Calculated properties

When TiHf2Ga [P4/mmm] is calculated with r2SCAN+SOC, the cell volume V is 74.17 Å³ and the number of formula units Z is 1. We ran r²SCAN on Ru3Si [Pmma] and found that its volume of the conventional unit cell is 1037 Å³ and its number of formula units Z is 20. When CrNi₅ [Cmmm, No. 65] is calculated with HSE (remark: doubtful), the conventional cell volume is 141.4 Å³ and the number of formula units Z is 2. We ran r2SCAN+rVV10 on RuGa₂ [Fddd, No. 70] and found that its volume of the conventional unit cell (Z = 8) is 332.6 Å³ and its volume per atom is 13.86 Å³. We ran GGA-PBEsol on Ti₆ZnGa [Pm3̄, No. 200] and found that its unit cell volume is 124.7 Å³ and its number of formula units Z is 1. We ran HSE on Zr₂Co [I4/mcm, No. 140] and found that its unit cell volume is 219.4 Å³ and its number of atoms in the cell is 12. We ran GGA-PBEsol on SrPt₄Sb₆ [C2/c, No. 15] and found that its volume of the unit cell (44 atoms) is 1059 Å³ and its volume per atom is 24.08 Å³. When W₂ReSSe₅ [Cm, No. 8] is calculated with r2SCAN+D3(BJ), the cell volume (Z = 2) is 358.8 Å³. When Ba₃SiBr₂ [Immm, No. 71] is calculated with r2SCAN+rVV10, the volume of the conventional unit cell is 461.0 Å³, the number of formula units Z is 2 and the volume per atom is 38.42 Å³. We ran r²SCAN on La₈CoO [P3̄m1, No. 164] and found that its cell volume V (Z = 2) is 648.6 Å³. When Pb₂Cd₂SeTe₃ [I4/mmm, No. 139] is calculated with GGA-PBEsol, the unit-cell volume is 461.8 Å³, the number of atoms in the cell is 16 and the volume per atom is 28.86 Å³. When Y₃Sc₃ReTe₂ [P6̄2m, No. 189] is calculated with r²SCAN, the unit-cell volume (9 atoms) is 224.0 Å³ and the volume per atom is 24.89 Å³.